Cu4Si2Te5S (Cm, monoclinic) by r2SCAN meta-GGA → calculated density 5.552 g cm⁻³, average distance from each atom to its closest neighbor 2.437 Å, lattice parameter along the a axis 7.072 Å, cell parameter along the b axis 12.33 Å, c 7.069 Å, ∠(a, c) of the conventional cell 108.0 deg
TiHfSe3 (P3m1, trigonal) by r²SCAN+rVV10 → calculated density 6.97 g cm⁻³, energy relative to the most stable decomposition products 17 meV atom⁻¹, E_coh 5.38 eV/atom, N(EF) 0.32 per eV per atom
Zn0.37Sn0.36In0.27Ox glass by r²SCAN+rVV10 (remark: a learned potential made the glass) → mass density (ρ) 6.485 g cm⁻³, Young modulus 117.195 GPa, average number of nearest neighbors per cation 5.294, average bond length d_avg 2.076 Å, ΔE_form -1.723 eV/atom
BiOTeSe2 (P4/nmm, tetragonal) by r2SCAN meta-GGA → calculated density 7.36 g cm⁻³
CdOHCl (P63mc, hexagonal) by r²SCAN+rVV10 → calculated density 4.65 g cm⁻³, energy relative to the most stable decomposition products -36 meV atom⁻¹, E_coh 3.29 eV/atom
InBa2SbAs (P21/m, monoclinic) by r²SCAN+rVV10 → calculated density 5.35 g cm⁻³
Ni4Ru3 (I4/mmm) by r2SCAN meta-GGA → calculated density 10.72 g cm⁻³, energy relative to the most stable decomposition products 144 meV atom⁻¹, E_coh 5.21 eV/atom, N(EF) 1.15 per eV per atom
Ni3Sb (Pmmn, orthorhombic) by DFT (PBEsol) → calculated density 9.97 g cm⁻³, energy relative to the most stable decomposition products 5 meV atom⁻¹, N(EF) 0.73 per eV per atom
glassy Fe0.55Co0.34B0.11 by r2SCAN meta-GGA (remark: a learned potential made the glass) → mass density (ρ) 7.87 g cm⁻³
InTaF6 (Fm-3m) by r2SCAN meta-GGA → calculated density 3.31 g cm⁻³
Lu2BaO4 (Pnma, orthorhombic) by r2SCAN meta-GGA → calculated density 8.76 g cm⁻³, energy relative to the most stable decomposition products -5 meV atom⁻¹, E_coh 6.69 eV/atom
amorphous Nb53Ta47 oxide by r²SCAN+rVV10 (remark: a learned potential made the glass) → mass density (ρ) 5.575 g cm⁻³, Young modulus 72.535 GPa, average number of nearest neighbors per cation 5.560, average bond length d_avg 1.955 Å, ΔE_form -2.911 eV/atom
Ti0.86La0.14O1.93 glass by r²SCAN+rVV10 (remark: a learned potential made the glass) → mass density (ρ) 4.37 g cm⁻³
NiKF5 (P21/c, monoclinic) by r2SCAN meta-GGA → calculated density 3.46 g cm⁻³, energy relative to the most stable decomposition products -28 meV atom⁻¹, E_coh 3.58 eV/atom
Se-Ge-Ga glass (30 at.% Ge and 10 at.% Ga, balance Se) by r²SCAN+rVV10 (remark: a learned potential made the glass) → mass density (ρ) 4.57 g cm⁻³
Ni4Pt2FeMn (P-4m2, tetragonal), 1 + 1 superlattice by r2SCAN meta-GGA → calculated density 12.25 g cm⁻³, average distance from each atom to its closest neighbor 2.577 Å, lattice parameter along the a axis 3.686 Å, c 7.342 Å, Fe–neighbour distance averaged over the 12 closest atoms 2.582 Å, Mn–neighbour distance averaged over the 12 closest atoms 2.624 Å
Ca15PdO32 (I4/mmm, tetragonal) by r2SCAN meta-GGA → calculated density 3.50 g cm⁻³, energy relative to the most stable decomposition products 158 meV atom⁻¹, E_coh 4.54 eV/atom
AlGaLa (I41md, tetragonal) by r2SCAN meta-GGA → calculated density 5.32 g cm⁻³, energy relative to the most stable decomposition products 17 meV atom⁻¹, E_coh 4.13 eV/atom, N(EF) 0.61 per eV per atom
Si0.73Sc0.27O1.87 glass by a learned potential → mass density (ρ) 2.531 g cm⁻³, total atom concentration 69.872 atoms/nm³, coordination number averaged over all cations 4.373
Zr2TiC2 (C2/m) by r2SCAN meta-GGA → calculated density 5.80 g cm⁻³, energy relative to the most stable decomposition products 65 meV atom⁻¹, E_coh 7.08 eV/atom, N(EF) 0.35 per eV per atom
Ga2Ca2Te5 (Pna21, orthorhombic), no spin by r2SCAN meta-GGA → calculated density 4.77 g cm⁻³, E_coh 3.38 eV/atom
Ir8MgBa7F48 (P1, triclinic) by r2SCAN meta-GGA → calculated density 6.23 g cm⁻³
Cd2ZnSe3 (Imm2) by r²SCAN+rVV10 → calculated density 5.56 g cm⁻³, energy relative to the most stable decomposition products 8 meV atom⁻¹, E_coh 2.83 eV/atom
Bi2Sn2Te3Se3 (P-1, triclinic), 2 + 2 superlattice by r²SCAN+rVV10 → calculated density 6.931 g cm⁻³, average distance from each atom to its closest neighbor 2.866 Å, lattice parameter along the a axis 7.304 Å, cell parameter along the b axis 8.402 Å, c 10.20 Å, Te–neighbour distance averaged over the 6 closest atoms 3.270 Å
Ti3Mn3Sn2 (Pn-3m) by r2SCAN meta-GGA → calculated density 6.73 g cm⁻³, energy relative to the most stable decomposition products 10 meV atom⁻¹, E_coh 4.03 eV/atom, N(EF) 0.51 per eV per atom
Sn16Zn15ZrSb16P16 (P1, triclinic) by r²SCAN+rVV10 → calculated density 5.28 g cm⁻³, energy relative to the most stable decomposition products 76 meV atom⁻¹, E_coh 3.08 eV/atom, N(EF) 0.02 per eV per atom
glassy W-Ti (30 at.% Ti, balance W) by r2SCAN meta-GGA (remark: a learned potential made the glass) → mass density (ρ) 14.355 g cm⁻³, mean coordination number ⟨r⟩ 12.865, average bond length d_avg 2.888 Å, ΔE_form 0.269 eV/atom
aluminum hafnium oxynitride glass (Hf/(Al+Hf) = 0.25, N/(N+O) = 0.12) by r²SCAN+rVV10 (remark: a learned potential made the glass) → mass density (ρ) 5.192 g cm⁻³, Young modulus 167.120 GPa, average number of nearest neighbors per cation 4.910, average bond length d_avg 1.916 Å, ΔE_form -3.101 eV/atom
Ge0.35As0.26Se0.39 glass by r²SCAN+rVV10 (remark: a learned potential made the glass) → mass density (ρ) 4.670 g cm⁻³, Young modulus 27.162 GPa, mean coordination number ⟨r⟩ 2.953, average bond length d_avg 2.456 Å, ΔE_form -0.064 eV/atom
BaInAs2O8 (C2/m, monoclinic) by r2SCAN meta-GGA → calculated density 4.68 g cm⁻³
V18Nb18ScYC38 (R-3, rhombohedral) by r2SCAN meta-GGA → calculated density 6.75 g cm⁻³, energy relative to the most stable decomposition products 112 meV atom⁻¹, E_coh 7.06 eV/atom, N(EF) 0.43 per eV per atom
TiGaO3 (Pnnm, orthorhombic) by r²SCAN+U → calculated density 4.51 g cm⁻³, energy relative to the most stable decomposition products 18 meV atom⁻¹